Calculated properties

DFT-r2SCAN predicts that PtTi7C5 in Cm, #8 (short dopant–dopant distance) has a shortest Pt–Pt distance of 3.277 Å.